Computed values

Calculations on Ni₃MgO₇ (space group R3̄, No. 148) (temperature: 300) with Boltzmann equation in r2SCAN+U yield an average lattice thermal conductivity at 300 K from the Boltzmann transport equation with r2SCAN+U of 33.66 W m⁻¹ K⁻¹, a lattice thermal conductivity along the least conductive direction at 300 K (BTE, r2SCAN+U) of 6.16 W m⁻¹ K⁻¹, a lattice thermal conductivity anisotropy κ_max/κ_min at 300 K (r2SCAN+U, BTE) of 7.70, a mean phonon Γ/ω (r2SCAN+U, 300 K) of 0.6 % and a relative coherence contribution to the lattice thermal conductivity at 300 K (r2SCAN+U) of 1 %.